First-principles data

Calculations on tetragonal Sc3Au2Pt [P4/mmm] with SevenNet-0 (machine-learned potential) yield a lowest q = 0 optical phonon frequency ν_opt (minus sign if imaginary) of 38.52 1/cm.
Calculations on cubic MgPdTe [F-43m] with Boltzmann equation in r2SCAN+rVV10 (remark: without scattering by electrons; metallic, and in good metals electrons carry most of the heat; the lattice part leaves out scattering by electrons, so may be too high) yield a max-to-min anisotropy ratio of the phonon thermal conductivity at 300 K from r²SCAN BTE calculations of 1.00, a κ_lat along the lowest-conductivity axis (T = 300 K, BTE, r²SCAN) of 5.41 W/(m·K) and an average lattice thermal conductivity at 300 K (r2SCAN+rVV10) of 5.41 W/(m·K).